According to MACE-MPA-0 (machine-learned potential), β-dipotassium carbonate [No. 15] has a unit-cell volume (Z = 4) of 401.3 Å³.